DFT results

[BEEF-vdW] Cu4Co10VTa (Cmmm) (remark: doubtful: it includes the strain energy of another functional's geometry): ΔE_mix vs. I4/mmm VCo5Cu2 and I4/mmm TaCo5Cu2 = 0.564 meV/atom